Simulation summary

Crystal, Symmetry, System, experiment, Theory, Remark, Valence band maximum below the vacuum level [eV]
PbSb2O6-type MnSb2O6, -, "(11-20)-oriented surface, 10.4 Å film", -, HSE12s, -, 7.79
CaFeO2Cl, "C2/m, No. 12", "(001)-oriented surface, Cl termination above Ca, from the bulk band edges", -, r²SCAN+U, -, 6.24
thortveitite-type Sc2Ge2O7, "C2/m, No. 12", (110)-oriented surface, -, r2SCAN meta-GGA, -, 7.68
zinc-blende InAs, F-43m, (110) surface, "surface ionisation energy = 5.31 eV (single crystal, (110) face, 2.5e+15 carriers per cm³, 300 K, photoelectric emission)", r²SCAN+rVV10, -, 5.10
LaP5, "P2_1/m, No. 11", "(010)-oriented surface, 2 P termination above P, from the bulk band edges", -, HSE06 hybrid DFT, -, 5.11
Rb2Se3, Cmc21, "(110) surface, ending in Rb over Se and Se, from the bulk band edges", -, HSE06 hybrid DFT, -, 4.44
Y3VO7, "C222_1, No. 20", "(110)-oriented surface, O termination above O and O, from the bulk band edges", -, HSE06 hybrid DFT, -, 7.22
La2MgRuO6, "R-3, No. 148", "(10-11)-oriented surface, Mg termination above O, from the bulk band edges", -, r2SCAN meta-GGA, -, 2.04
CsCN7, "P2_12_12_1, No. 19", "(111)-oriented surface, N (out of CsN2) termination above N (out of CN2), N, a half layer of N, N, a half layer of N and N, from the bulk band edges", -, HSE06 hybrid DFT, -, 6.73
huntite-type SmFe3(BO3)4, -, "(01-12)-oriented surface, a half layer of O termination above FeB, a half layer of O and O, from the bulk band edges", -, r²SCAN+U, 4f levels left out, 6.79
andalusite (Al2SiO5), -, "(110)-oriented surface, 2 O termination above a half layer of Al2Si2O2 and O, from the bulk band edges", -, HSE06 hybrid DFT, -, 10.44
Ag2CuAsS4, I-4, "(110) surface, ending in half a plane of AgCu over S, from the bulk band edges", -, HSE06 hybrid DFT, -, 6.01
WMoSe2Te2, "C2/m, No. 12", "two-dimensional structure, 2 layers", -, r²SCAN+D3(BJ), -, 4.30
beta-NaAlO2, -, "(110)-oriented surface, NaO termination above Na, from the bulk band edges", -, HSE06 hybrid DFT, -, 6.62
SiO2, "Cc, No. 9", "(110)-oriented surface, O termination above Si, from the bulk band edges", SiO2 (amorphous): surface ionisation energy = 9.4 eV, HSE06 hybrid DFT, -, 10.70
K2MgCl4, I4/mmm, "(101) surface, ending in half a plane of Cl over K, from the bulk band edges", -, HSE06 hybrid DFT, -, 7.47